DFT results

| Crystal | Functional | Remark | Result |
|---|---|---|---|
| amorphous Ge31Te56Se13 | r2SCAN+rVV10 | a learned potential made the glass; this method failed its lab check; its conductivities tend to be low | Allen-Feldman thermal conductivity at 600 K 0.136 W m⁻¹ K⁻¹ |
| amorphous 22.7Y2O3–43.8HfO2–19.5Al2O3–14.1La2O3 (mol%) | r2SCAN+rVV10 | a learned potential made the glass; this method failed its lab check; its conductivities tend to be low | Allen-Feldman thermal conductivity at 600 K 0.917 W m⁻¹ K⁻¹ |
| amorphous 75SiO2–16.2La2O3–8.8Al2O3 (mol%) | r2SCAN+rVV10 | a learned potential made the glass; this method failed its lab check; its conductivities tend to be low | Allen-Feldman thermal conductivity at 600 K 0.853 W m⁻¹ K⁻¹ |
| amorphous Sn77Zn23 oxide | r2SCAN+rVV10 | a learned potential made the glass; this method failed its lab check; its conductivities tend to be low | Allen-Feldman thermal conductivity at 100 K 0.441 W m⁻¹ K⁻¹; Allen-Feldman thermal conductivity at 150 K 0.588 W m⁻¹ K⁻¹; Allen-Feldman thermal conductivity at 200 K 0.689 W m⁻¹ K⁻¹; Allen-Feldman thermal conductivity at 250 K 0.760 W m⁻¹ K⁻¹; Allen-Feldman thermal conductivity at 400 K 0.871 W m⁻¹ K⁻¹; Allen-Feldman thermal conductivity at 500 K 0.905 W m⁻¹ K⁻¹ |
| amorphous Ga30As6Te64 | r2SCAN+rVV10 | a learned potential made the glass; this method failed its lab check; its conductivities tend to be low | Allen-Feldman thermal conductivity at 600 K 0.144 W m⁻¹ K⁻¹ |
| amorphous Ga9Se82S9 | r2SCAN+rVV10 | a learned potential made the glass; this method failed its lab check; its conductivities tend to be low | Allen-Feldman thermal conductivity at 100 K 0.125 W m⁻¹ K⁻¹; Allen-Feldman thermal conductivity at 150 K 0.131 W m⁻¹ K⁻¹; Allen-Feldman thermal conductivity at 200 K 0.133 W m⁻¹ K⁻¹; Allen-Feldman thermal conductivity at 250 K 0.135 W m⁻¹ K⁻¹; Allen-Feldman thermal conductivity at 400 K 0.136 W m⁻¹ K⁻¹; Allen-Feldman thermal conductivity at 500 K 0.136 W m⁻¹ K⁻¹ |
| amorphous 34.2Ta2O5–34.9SiO2–30.9TiO2 (mol%) | r2SCAN+rVV10 | a learned potential made the glass; this method failed its lab check; its conductivities tend to be low | Allen-Feldman thermal conductivity at 100 K 0.361 W m⁻¹ K⁻¹; Allen-Feldman thermal conductivity at 150 K 0.489 W m⁻¹ K⁻¹; Allen-Feldman thermal conductivity at 200 K 0.582 W m⁻¹ K⁻¹; Allen-Feldman thermal conductivity at 250 K 0.652 W m⁻¹ K⁻¹; Allen-Feldman thermal conductivity at 400 K 0.778 W m⁻¹ K⁻¹; Allen-Feldman thermal conductivity at 500 K 0.822 W m⁻¹ K⁻¹ |
| amorphous La0.29Hf0.26Al0.24Zr0.21O1.583N0.101 | r2SCAN+rVV10 | a learned potential made the glass; this method failed its lab check; its conductivities tend to be low | Allen-Feldman thermal conductivity at 100 K 0.384 W m⁻¹ K⁻¹; Allen-Feldman thermal conductivity at 150 K 0.534 W m⁻¹ K⁻¹; Allen-Feldman thermal conductivity at 200 K 0.647 W m⁻¹ K⁻¹; Allen-Feldman thermal conductivity at 250 K 0.729 W m⁻¹ K⁻¹; Allen-Feldman thermal conductivity at 400 K 0.860 W m⁻¹ K⁻¹; Allen-Feldman thermal conductivity at 500 K 0.900 W m⁻¹ K⁻¹ |
| amorphous 41.8La2O3–42.6SiO2–15.6ZrO2 (mol%) | r2SCAN+rVV10 | a learned potential made the glass; this method failed its lab check; its conductivities tend to be low | Allen-Feldman thermal conductivity at 100 K 0.380 W m⁻¹ K⁻¹; Allen-Feldman thermal conductivity at 150 K 0.496 W m⁻¹ K⁻¹; Allen-Feldman thermal conductivity at 200 K 0.575 W m⁻¹ K⁻¹; Allen-Feldman thermal conductivity at 250 K 0.628 W m⁻¹ K⁻¹; Allen-Feldman thermal conductivity at 400 K 0.713 W m⁻¹ K⁻¹; Allen-Feldman thermal conductivity at 500 K 0.739 W m⁻¹ K⁻¹ |